Simulation summary

formula & symmetry & system & functional & remark & result \\
\hline
K$_{3}$SrB$_{2}$O$_{6}$ & P-3m1, trigonal & - & DFT (r2SCAN) & - & luminous transmittance of a 10 nm thick film 100 %; hyperbolic bandwidth 0.25 eV; mean ε2 over 800–2500 nm (interband only, no Drude term) 0.94 \\
GaFe$_{4}$Mn(10-13) surface & P3m1, trigonal & - & DFT (r2SCAN) & - & E$_{surf}$ 2.09 J m-2 \\
BiCuSeTe & R-3m, rhombohedral & atomically thin sheet, 1L & SevenNet-0+D3(BJ) (machine-learned potential) & - & cleavage energy E$_{cl}$ 0.41 J m-2 \\
SnBa$_{2}$F$_{8}$ & C2/m, monoclinic & - & DFT (r2SCAN) & - & volumetric mass density 4.48 g/cm^3 \\
Ga$_{2}$Sc$_{5}$N$_{7}$(001) surface & C2/m, monoclinic & 13.7-Å-thick slab & r2SCAN+SOC & - & surface electron affinity (EA) 2.28 eV \\
Co$_{2}$Fe & P2/m, monoclinic & - & DFT (r2SCAN) & - & DOS at E$_{F}$ 0.71 per eV per atom \\
RhMnSrO$_{6}$ & P312, trigonal & T = 600 K & DFT (r2SCAN) & - & κ$_{L}$ along a 3.9 W/m-K; κ$_{lat}$ (b axis) 3.9 W/m-K; lattice thermal conductivity along the c axis 1.9 W/m-K \\
TbHICl & R3m, rhombohedral & - & r2SCAN+rVV10 shifted to the HSE06 gap & 4f levels left out & threshold energy for direct absorption of 1 per micrometer 4.40 eV; theoretical absorption threshold measured from the band-gap energy 0.12 eV; threshold energy for direct absorption of 10 per micrometer 4.49 eV; direct absorption coefficient at 589 nm 0.00 per μm; photovoltaic efficiency limit of a 0.5 μm film from direct optical transitions 0.0 % \\
CuPaSi & P6$_{3}$/mmc, hexagonal & - & DFT (r2SCAN) & - & per-atom electron population of the occupied Si(3p) states 2.9; band center ε_3p − E$_{F}$ of occupied Si states -2.88 eV \\
ZrMnO$_{3}$ & Pnma, orthorhombic & - & PBEsol+DMFT at 600 K & - & magnetic-ion share of the DMFT DOS at the gap edge where that share is smaller (0 if gapless or if a wide band sets the gap) 4 %; site-averaged persistent magnetic moment μ_Mn in DMFT 4.85 Bohr magnetons \\
Zn$_{3}$MgS$_{4}$ & P-43m, cubic & p-type transport & HSE06 with spin–orbit coupling & - & S at carrier concentration 1e+18 cm⁻³ and T = 600 K 702 μV/K; S at carrier concentration 1e+19 cm⁻³ and T = 600 K 504 μV/K; S at carrier concentration 1e+20 cm⁻³ and T = 600 K 310 μV/K; S at carrier concentration 1e+21 cm⁻³ and T = 600 K 137 μV/K \\
C$_{12}$H$_{24}$B$_{2}$F$_{8}$Na$_{5}$NdO$_{21}$ & R32, rhombohedral & - & r2SCAN+rVV10 & - & enthalpy of formation -1.43 eV atom⁻¹ \\
niobium(IV) bromide & C2/m, monoclinic & - & r2SCAN+rVV10 & - & electron effective mass m* 2.10 m_0 \\
In$_{2}$Hg$_{2}$Sr(100) surface & I4/mmm, tetragonal & 9.1-Å-thick slab & SCAN+rVV10 & - & vacuum work function 3.80 eV \\
Ga5Al3TeSe7 & P3m1 & -1.5% biaxial strain in the (0001) plane & rVV10 & without LO-TO splitting & top zone-centre optical mode 440 cm^-1 \\
Rb$_{3}$CrO$_{6}$H$_{6}$ & R-3c, rhombohedral & - & r2SCAN+U & - & largest magnetic moment from the spin density integrated over an atomic sphere 2.49 Bohr magnetons; avg. spin splitting (VBM − 1 eV to VBM) 0.000 eV; splitting between spin-up and spin-down bands averaged over the bottom 1 eV of empty states 0.009 eV; energy of the most stable non-altermagnetic spin configuration with respect to the most stable altermagnetic one 0.0 meV per magnetic atom \\
PuCeO$_{4}$ & R-3m, rhombohedral & - & DFT (r2SCAN) & - & magnitude of the spin contribution to the plutonium magnetic moment in the presence of SOC 3.47 Bohr magnetons; total spin moment M$_{spin}$ with spin–orbit coupling (SOC) 3.84 μB per formula unit \\
La$_{2}$GeI$_{2}$ & R-3m, rhombohedral & magnesium on the lanthanum site, at the defect's most favorable μ limit & r2SCAN+rVV10 with HSE06 band edges & further charges may be stable & ΔE$_{f}$(q = -1) with the Fermi energy at the VBM 1.68 eV \\
CsCuMnSe3 & P21/m & - & r2SCAN+rVV10 & - & enthalpy of formation -0.81 eV atom⁻¹ \\
BaC6 & P63/mmc & (0001) surface & DFT (r2SCAN) & - & E$_{surf}$ 0.47 J m-2 \\
In$_{4}$ScN$_{5}$ & Cm, monoclinic & tin on the indium site (site 4 of 4), 1/12 substitution & r2SCAN+D3(BJ) & - & energy of substitution 0.44 eV \\
Ti4Cr2Ga3C3 & C2/c & - & DFT (r2SCAN) & - & largest magnetic moment from the spin density integrated over an atomic sphere 1.49 Bohr magnetons; energy of the most stable non-altermagnetic spin configuration with respect to the most stable altermagnetic one -95 meV per magnetic atom \\
KAgCl2 & R-3m & on the lattice of KAuCl2 & DFT (r2SCAN) & - & theoretical band gap E$_{g}$ 4.02 eV \\
Ge8SSe7 & Cm & neutral Ge-on-Se antisite (site 3 of 5), 32-atom cell & DFT (r2SCAN) & - & theoretical maximum gap around the Fermi energy 0.263 eV; theoretical electronic gap between occupied and empty levels 0.263 eV \\
RbLiLaBr5 & C2/c & - & DFT (r2SCAN) & - & non-SOC r2SCAN band gap 4.38 eV \\
BaPdZnGe2 & I-4m2 & - & DFT (r2SCAN) & - & average net Bader charge per Ba atom 1.25 e; average net Bader charge per Pd atom -0.58 e; average net Bader charge per Zn atom 0.19 e; average net Bader charge per Ge atom -0.43 e \\
IrCaNaH$_{6}$ & P4/nmm, tetragonal & biaxial ε$_{∥}$ = +1.6%, (001) plane & HSE06+BSE & - & n(589 nm) with excitonic effects 2.120 \\
La2Ru2Al3 & C2/m & - & DFT (r2SCAN) & - & V/N 20.8 Å³ per atom \\
NiNb3S6 & P6322 & (10-10) surface, ending in NiNb2S4 over NiNb2S4 & DFT (r2SCAN) & - & vacuum work function 4.51 eV \\
barium metagermanate & P2$_{1}$2$_{1}$2$_{1}$, orthorhombic & thulium on the barium site & hybrid DFT (HSE06) & 4f levels left out & (+1/-1) defect level above the top of the valence band 4.19 eV; (+1/-1) defect level below the bottom of the conduction band 1.30 eV \\
MgZn$_{2}$As$_{2}$O$_{8}$ & P2$_{1}$/c, monoclinic & missing oxygen atom, crystallographic site 4e at (0.28, 0.64, 0.46), synthesis conditions most favoring the defect & r2SCAN with HSE06 band edges & further charges may be stable & ΔE$_{f}$(q = +2) with the Fermi energy at the VBM -3.30 eV; ΔE$_{f}$(q = +1) with the Fermi energy at the VBM -0.60 eV; ΔE$_{f}$(q = 0) with the Fermi energy at the VBM 1.06 eV \\
PtAu4 & I4/m & - & DFT (r2SCAN) & - & lightness (L*) 79; a* 0.00; b* value 1; colour coordinate C* (CIELAB) 1 \\